First-principles data

Calculations on a self-trapped hole in FeAs4 [C2221] with r2SCAN meta-GGA (remark: no self-trapped carrier was found) yield a trapping energy E_trap of 0.00 eV.
With r2SCAN+rVV10, we obtain for a self-trapped electron polaron in rhombohedral MgGeTe2 [R-3m, No. 166] (remark: no self-trapped carrier was found) a trapping energy E_trap of 0.00 eV.
With r2SCAN+rVV10, we obtain for a self-trapped electron polaron in orthorhombic ordered W0.5Mo0.5Se2 [Cmm2, No. 35] (remark: no self-trapped carrier was found) a trapping energy E_trap of 0.00 eV.
With r2SCAN+rVV10, we obtain for a self-trapped electron polaron in hexagonal BaTe [P6_3/mmc, No. 194] (remark: no self-trapped carrier was found) a trapping energy E_trap of 0.00 eV.
Calculations on a self-trapped hole in BaSr3O4 [Cmmm] with r2SCAN meta-GGA yield a trapping energy E_trap of 0.40 eV, a level energy relative to the VBM (E − E_VBM) of 1.06 eV and a distortion energy E_dist of 0.66 eV.
With r2SCAN meta-GGA, we obtain for a self-trapped electron polaron in tetragonal BaLa2ZnS5 [I4/mcm, No. 140] (remark: no self-trapped carrier was found) a trapping energy E_trap of 0.00 eV.
With r2SCAN meta-GGA, we obtain for a self-localized hole in monoclinic IrSb2 [P2_1/c, No. 14] (remark: no self-trapped carrier was found) a trapping energy E_trap of 0.00 eV.